r2SCAN+rVV10 predicts that triclinic Mg5Cd3Hf3SnO16 (P1) has a density of 6.55 g/cm³, an energy above competing phases of 47 meV/atom and a cohesive energy of 5.71 eV/atom.
r2SCAN+rVV10 predicts that monoclinic RhVTe4 (Cm) has a bulk modulus of 41 GPa.